First-principles data

## spinel Y₂ZnS₄
rev-vdW-DF2 results
cell volume V: 1311 Å³
number of atoms in the cell: 56

## CoAs in Pnma
DFT-r2SCAN results
cell volume V: 105.6 Å³
number of atoms in the cell: 8

## Fe3NiP2 in Amm2
DFT-r2SCAN results
cell volume V: 396.0 Å³
number of formula units Z: 6
volume per atom: 11.00 Å³

## Cu3Al2(SeO3)6 in P21/c
r2SCAN+U results
cell volume V (Z = 2): 742.4 Å³
volume per atom: 12.80 Å³

## HfRuSe4 in P4/mmm
DFT-PBE results
cell volume V: 126.7 Å³
number of formula units Z: 1

## rhombohedral perovskite LaGaO₃
SCAN+rVV10 results
cell volume V (hexagonal axes): 352.1 Å³
number of atoms in the cell: 30
volume per atom: 11.74 Å³

## normal spinel MgAl₂O₄
rigid-ion Morse (force field) results
cell volume V: 525.9 Å³
number of atoms in the cell: 56

## Y₄Co₁₆B₃C in P-6m2
DFT-r2SCAN results
cell volume V: 292.8 Å³
number of formula units Z: 1

## MgGa₂SnN₄ in I-42m
DFT-r2SCAN results
cell volume V: 201.1 Å³
number of atoms in the cell: 16

## Mg₃Zn₂S₅ in I4/mmm
DFT (LDA) results
cell volume V: 330.0 Å³
number of formula units Z: 2
volume per atom: 16.50 Å³

## TeI₂ in P4₂/mnm
MACE-MPA-0+D3(BJ) (machine-learned potential) results
cell volume V: 284.1 Å³
number of atoms in the cell: 6

## Ga4N2AsSb in Pmm2
PET-OMAD-S (machine-learned potential) results
cell volume V: 141.8 Å³
number of atoms in the cell: 8